Formula	Space group	Theory	Result
NaReO2F2	Cmcm	DFT (r2SCAN)	absolute value of eQV_zz/h at the rhenium nucleus 730 MHz; Re NQR frequency ν_NQR (highest line) 216 MHz; EFG V_zz (F) 9.15 ×10²¹ V/m²; EFG asymmetry (F) 0.06
Sr2Pd3AlGe4	P-4m2	DFT (r2SCAN)	absolute value of eQV_zz/h at the aluminum nucleus 3.83 MHz; Al NQR frequency ν_NQR (highest line) 1.15 MHz